Within r²SCAN, SrNiAs in I41md is found to have a nearest neighbours (Ni–As) of 2.37 Å and a nearest neighbours (Sr–Ni) of 3.14 Å.
SrDy2CuO5 in Pnma was studied in r2SCAN+U, where its nearest neighbours (Cu–O) equals 1.96 Å, its nearest neighbours (Dy–O) equals 2.26 Å and its nearest neighbours (Sr–O) equals 2.45 Å.
RbAgThCl6 in P-31c was studied in r2SCAN+rVV10, where its nearest neighbours (Th–Cl) equals 2.70 Å, its nearest neighbours (Ag–Cl) equals 2.75 Å and its nearest neighbours (Rb–Cl) equals 3.23 Å.
Ag7In2Ga2 in C2/m was studied in r²SCAN, where its nearest neighbours (Ga–Ga) equals 2.52 Å, its nearest neighbours (Ag–Ga) equals 2.59 Å, its nearest neighbours (Ag–Ag) equals 2.78 Å and its nearest neighbours (Ag–In) equals 2.90 Å.
AuIrS2 in C2/c was studied in r²SCAN, where its nearest neighbours (Au–S) equals 2.34 Å and its nearest neighbours (Ir–S) equals 2.35 Å.
GeO2 in C2221 was studied in r²SCAN, where its nearest neighbours (Ge–O) equals 1.72 Å.
Within r²SCAN, La2Pt3AgZn4 in P-4m2 is found to have a nearest neighbours (Pt–Zn) of 2.54 Å, a nearest neighbours (Ag–Zn) of 2.56 Å and a nearest neighbours (La–Pt) of 3.21 Å.
ZnAlB in P-3m1 was studied in r²SCAN, where its nearest neighbours (B–B) equals 1.72 Å, its nearest neighbours (Al–B) equals 2.34 Å and its nearest neighbours (Zn–Zn) equals 2.62 Å.
Within r²SCAN, FePt12Cu3 in P4/mmm is found to have a nearest neighbours (Fe–Pt) of 2.73 Å, a nearest neighbours (Pt–Cu) of 2.73 Å and a nearest neighbours (Pt–Pt) of 2.73 Å.
Within r²SCAN, Y3NiAl5 in P-62m is found to have a nearest neighbours (Ni–Al) of 2.67 Å, a nearest neighbours (Al–Al) of 2.76 Å and a nearest neighbours (Y–Ni) of 2.80 Å.
Rb2RuCl5 in P4/mmm was studied in r2SCAN+rVV10, where its nearest neighbours (Ru–Cl) equals 2.36 Å and its nearest neighbours (Rb–Cl) equals 3.44 Å.
Within r²SCAN, TlZnF6 in R-3 is found to have a nearest neighbours (Zn–F) of 1.93 Å and a nearest neighbours (Tl–F) of 2.15 Å.
Within r2SCAN+rVV10, Cs3Li2NpBr9 in P-3m1 is found to have a nearest neighbours (Li–Br) of 2.47 Å, a nearest neighbours (Np–Br) of 2.75 Å and a nearest neighbours (Cs–Br) of 3.70 Å.
Within r²SCAN, IrAl3 in P42/mnm is found to have a nearest neighbours (Ir–Al) of 2.43 Å.
Sr4Fe3IrO12 in P4/m was studied in r2SCAN+U, where its nearest neighbours (Fe–O) equals 1.87 Å, its nearest neighbours (Ir–O) equals 1.92 Å and its nearest neighbours (Sr–O) equals 2.61 Å.
Within r2SCAN+rVV10, Ba5RhI5 in C2/m is found to have a nearest neighbours (Ba–Rh) of 2.90 Å and a nearest neighbours (Ba–I) of 3.43 Å.